Simulation summary

| Formula | Symmetry | Case | Functional | Result |
|---|---|---|---|---|
| AlAu4CaZn2 | No. 166 | - | DFT-r2SCAN | absolute value of the nuclear quadrupole coupling constant of zinc 13.2 MHz; max. NQR freq. (Zn) 3.96 MHz; Al-site Vzz 0.65 ×10²¹ V/m²; quadrupole asymmetry parameter for aluminum 0.00; absolute value of the nuclear quadrupole coupling constant of aluminum 2.31 MHz; max. NQR freq. (Al) 0.693 MHz |
| CdSnSe2 | P4/mmm | on the lattice of CdHgSe2 | DFT-PBEsol | min. optical phonon freq. at Γ (imag. as negative) 42.22 cm^-1 |